DFT results

Within r2SCAN+rVV10 shifted to the HSE06 gap, orthorhombic vanadium disulfide (space group Fmm2, #42) is found to have a refractive index at 589 nm (along a) of 3.82, a refractive index at 589 nm (along b) of 3.35 and a refractive index at 589 nm (along c) of 3.89.
Mn2FeI6 (space group C2/m) was studied in r2SCAN+U+rVV10 shifted to the HSE06 gap, where its refractive index at 589 nm (at 10° from c) equals 2.24, its refractive index at 589 nm (along b) equals 2.30 and its refractive index at 589 nm (nearly perpendicular to the bc plane) equals 2.35.
Within r2SCAN shifted to the HSE06 gap, BeP2O6 (space group C2221) is found to have a refractive index at 589 nm (along a) of 1.52, a refractive index at 589 nm (along b) of 1.53 and a refractive index at 589 nm (along c) of 1.53.
Within r2SCAN+rVV10 shifted to the HSE06 gap, monoclinic C6H12Br2N4NiO2 (space group P2_1/c, #14) is found to have a refractive index at 589 nm (at 33° from c) of 1.66, a refractive index at 589 nm (along b) of 1.67 and a refractive index at 589 nm (at 39° from a) of 1.72.
Within r2SCAN shifted to the HSE06 gap, orthorhombic MnMgBaS3 (space group Cmcm, #63) is found to have a refractive index at 589 nm (along a) of 2.38, a refractive index at 589 nm (along b) of 2.32 and a refractive index at 589 nm (along c) of 2.36.
Within r2SCAN+rVV10 shifted to the HSE06 gap, C8H11N3O6S (space group P-1) is found to have a refractive index at 589 nm (at 28° from a) of 1.56, a refractive index at 589 nm (nearly perpendicular to the ab plane) of 1.81 and a refractive index at 589 nm (along b) of 1.84.
Within r2SCAN+U shifted to the HSE06 gap, tetragonal CoCu2Cl4 (space group I-42m, #121) is found to have a refractive index at 589 nm (across c) of 1.99 and a refractive index at 589 nm (along c) of 2.07.
monoclinic In3Tl2NaBr6 (space group C2/m, #12) was studied in r2SCAN+rVV10 shifted to the HSE06 gap, where its refractive index at 589 nm (at 33° from c) equals 2.43, its refractive index at 589 nm (along b) equals 2.46 and its refractive index at 589 nm (at 16° from a) equals 2.47.
rhombohedral CrInSr3O6 (space group R-3c, #167) was studied in r2SCAN+U shifted to the HSE06 gap, where its refractive index at 589 nm (across c) equals 1.96 and its refractive index at 589 nm (along c) equals 2.07.
Li5(PO4)F2 (space group Amm2) was studied in r2SCAN shifted to the HSE06 gap, where its refractive index at 589 nm (along a) equals 1.52, its refractive index at 589 nm (along b) equals 1.53 and its refractive index at 589 nm (along c) equals 1.52.
monoclinic TlRb2Sb (space group P2_1/m, #11) was studied in r2SCAN+rVV10 shifted to the HSE06 gap, where its refractive index at 589 nm (at 38° from c) equals 2.08, its refractive index at 589 nm (at 18° from a) equals 3.09 and its refractive index at 589 nm (along b) equals 3.44.
Within r2SCAN shifted to the HSE06 gap, K2EuWO4(PO4) (space group Ibca) is found to have a refractive index at 589 nm (along a) of 1.66, a refractive index at 589 nm (along b) of 1.73 and a refractive index at 589 nm (along c) of 1.65.
Within r2SCAN+U shifted to the HSE06 gap, orthorhombic perovskite dysprosium cobaltite is found to have a refractive index at 589 nm (along a) of 2.51, a refractive index at 589 nm (along b) of 2.45 and a refractive index at 589 nm (along c) of 2.46.
monoclinic C10H15N5O4 (space group P2_1, #4) was studied in r2SCAN+rVV10 shifted to the HSE06 gap, where its refractive index at 589 nm (at 42° from a) equals 1.56, its refractive index at 589 nm (along b) equals 1.80 and its refractive index at 589 nm (at 35° from c) equals 1.91.
BaLa2In2O7 (space group P42/mnm) was studied in r2SCAN shifted to the HSE06 gap, where its refractive index at 589 nm (across c) equals 2.06 and its refractive index at 589 nm (along c) equals 2.07.
Within r2SCAN+U shifted to the HSE06 gap, Ba3MnSb2O9 (space group P-3m1) is found to have a refractive index at 589 nm (across c) of 2.13 and a refractive index at 589 nm (along c) of 2.25.
monoclinic V2LiO2F3 (space group Cc, #9) was studied in r2SCAN+U shifted to the HSE06 gap, where its refractive index at 589 nm (nearly perpendicular to the bc plane) equals 1.67, its refractive index at 589 nm (along b) equals 2.08 and its refractive index at 589 nm (at 6° from c) equals 2.46.
monoclinic ZrCu2TeSeS (space group C2/m, #12) was studied in r2SCAN shifted to the HSE06 gap, where its refractive index at 589 nm (along b) equals 3.12, its refractive index at 589 nm (at 25° from a) equals 3.34 and its refractive index at 589 nm (at 12° from c) equals 3.92.
tetragonal AuCs2HI6 (space group I4/mmm, #139) was studied in r2SCAN+rVV10 shifted to the HSE06 gap, where its refractive index at 589 nm (across c) equals 3.30 and its refractive index at 589 nm (along c) equals 2.32.
Yb2CuGe4O12 (space group P-1) was studied in r2SCAN shifted to the HSE06 gap, where its refractive index at 589 nm (at 34° from b) equals 1.69, its refractive index at 589 nm (at 50° from c) equals 1.75 and its refractive index at 589 nm (at 48° from c) equals 1.75.
Within r2SCAN shifted to the HSE06 gap, tetragonal CoCaN (space group P4_2/mmc, #131) is found to have a refractive index at 589 nm (across c) of 3.23 and a refractive index at 589 nm (along c) of 1.99.
Rb3Sm2YTe6 (space group C2/m) was studied in r2SCAN+rVV10 shifted to the HSE06 gap, where its refractive index at 589 nm (perpendicular to the ab plane) equals 2.58, its refractive index at 589 nm (along b) equals 2.86 and its refractive index at 589 nm (along a) equals 2.86.
YAu3F12 (space group R-3c) was studied in r2SCAN shifted to the HSE06 gap, where its refractive index at 589 nm (across c) equals 1.73 and its refractive index at 589 nm (along c) equals 1.57.
Within r2SCAN shifted to the HSE06 gap, monoclinic Cr2PdNa3S6 (space group C2/m, #12) is found to have a refractive index at 589 nm (nearly perpendicular to the ab plane) of 2.88, a refractive index at 589 nm (at 5° from a) of 4.06 and a refractive index at 589 nm (along b) of 4.52.
orthorhombic MgH4C4O6 (space group I222, #23) was studied in r2SCAN shifted to the HSE06 gap, where its refractive index at 589 nm (along a) equals 1.60, its refractive index at 589 nm (along b) equals 1.71 and its refractive index at 589 nm (along c) equals 1.57.
Within r2SCAN shifted to the HSE06 gap, orthorhombic TaMgBaN3 (space group Cmcm, #63) is found to have a refractive index at 589 nm (along a) of 2.62, a refractive index at 589 nm (along b) of 2.61 and a refractive index at 589 nm (along c) of 2.75.
Within r2SCAN shifted to the HSE06 gap, tetragonal La2SF4 (space group P4_2/mnm, #136) is found to have a refractive index at 589 nm (across c) of 1.97 and a refractive index at 589 nm (along c) of 1.95.
Sr2BiGaSe5 (space group Cmc21) was studied in r2SCAN+rVV10 shifted to the HSE06 gap, where its refractive index at 589 nm (along a) equals 3.19, its refractive index at 589 nm (along b) equals 3.08 and its refractive index at 589 nm (along c) equals 3.15.
trigonal RhCaRbCl6 (space group P312, #149) was studied in r2SCAN+rVV10 shifted to the HSE06 gap, where its refractive index at 589 nm (across c) equals 1.79 and its refractive index at 589 nm (along c) equals 1.78.
monoclinic AsSCl (space group P2_1/c, #14) was studied in r2SCAN+rVV10 shifted to the HSE06 gap, where its refractive index at 589 nm (at 7° from a) equals 2.32, its refractive index at 589 nm (nearly perpendicular to the ab plane) equals 2.53 and its refractive index at 589 nm (along b) equals 2.55.
Within r2SCAN+U shifted to the HSE06 gap, monoclinic MnRbF4 (space group P2_1/c, #14) is found to have a refractive index at 589 nm (at 39° from a) of 1.57, a refractive index at 589 nm (along b) of 1.57 and a refractive index at 589 nm (at 40° from c) of 1.59.
monoclinic PuAc2TlO8 (space group P2/m, #10) was studied in r2SCAN shifted to the HSE06 gap, where its refractive index at 589 nm (at 32° from a) equals 2.19, its refractive index at 589 nm (along b) equals 2.36 and its refractive index at 589 nm (at 40° from c) equals 2.45.